Computed values

Within r²SCAN+rVV10 with HSE06 band edges, As at the Ge position in Ge₇SnTe₈ (R3m) (9b (0.17, 0.83, 0.33)) is found to have a structural relaxation energy after a defect of charge 0 captures a hole of 0.12 eV, a ⟨ħω⟩ (h⁺ capture, initial q = 0) of 12 meV and a lower bound on the Huang–Rhys factor S for hole capture in charge state 0 of 10.5.
Sm on Sn's site in Be2SnGeP4 (I-4) was studied in r²SCAN with HSE06 band edges, where its Franck–Condon relaxation energy on electron trapping by the 0 charge state equals 0.33 eV, its average phonon energy for electron capture in charge state 0 equals 31 meV and its PL FWHM (300 K, electron capture, initial charge 0) equals 0.32 eV.